Simulation summary

Task: estimate the DFT-PBEsol result for IrPtGeSi (space group P21/m).
Answer: unit cell volume 121.5 Å³ and number of atoms in the cell 8

Q: What does MACE-MPA-0 (machine-learned potential) give for Cu4Ag2GaSn (space group Amm2)?
A: The unit cell volume (Z = 2) is 243.5 Å³.